DFT results

SrGeRuO5 (C2/c, #15), at 300 K; r2SCAN; frequency ω at which the normalized cumulative κ_L of 100 nm grains reaches 50% 85 cm-1; frequency ω at which the normalized cumulative κ_L of 100 nm grains reaches 90% 263 cm-1
Ba2MnScTe5 (Cmc21), at 300 K; r2SCAN+rVV10; frequency ω at which the normalized cumulative κ_L of 100 nm grains reaches 50% 32 cm-1; frequency ω at which the normalized cumulative κ_L of 100 nm grains reaches 90% 85 cm-1